NaCaIrH6 (P4/nmm, no. 129)
functional: CHGNet 0.3.0 (machine-learned potential)
unit cell volume (18 atoms): 196.5 Å³
volume per atom: 10.92 Å³